DFT results

Compound  Space group  Method  Remark  Result
Sr3InP3  Pnma  HSE06 + spin-orbit coupling  -  undoped Seebeck coefficient (a, 900 K) -516 μV/K; undoped Seebeck coefficient (b, 900 K) -608 μV/K; undoped Seebeck coefficient (c, 900 K) 280 μV/K
Sr3Al2Ge2  No. 71  r²SCAN + spin-orbit coupling  The undoped crystal's own electrons and holes change the coefficient by 10 μV/K or more up to 10²¹ per cm³ at 300 K, up to 10²¹ at 600 K and up to 10²¹ at 900 K, and the second set's often at heavier doping and lower temperature too. Those values, of which some even have their sign reversed, hang on the overlap, and on giving electrons and holes the same relaxation time. r2SCAN can close a real gap. HSE06 gives these bands no gap  undoped Seebeck coefficient (300 K) -2 μV/K; undoped Seebeck coefficient (600 K) -5 μV/K; undoped Seebeck coefficient (900 K) -8 μV/K
CaAgSeF  No. 129  r²SCAN + spin-orbit coupling  -  undoped Seebeck coefficient (900 K) -441 μV/K
PdTeI2  P-1  r²SCAN + spin-orbit coupling  The undoped crystal's own electrons and holes change the coefficient by 10 μV/K or more up to 10¹⁸ per cm³ at 300 K, up to 10²⁰ at 600 K and up to 10²⁰ at 900 K, and the second set's often at heavier doping and lower temperature too. Those values, of which some even have their sign reversed, hang on the gap, and on giving electrons and holes the same relaxation time. r2SCAN usually makes a gap too narrow. HSE06 gives these bands a gap of 0.49 eV  undoped Seebeck coefficient (300 K) -140 μV/K; undoped Seebeck coefficient (600 K) -86 μV/K; undoped Seebeck coefficient (900 K) -74 μV/K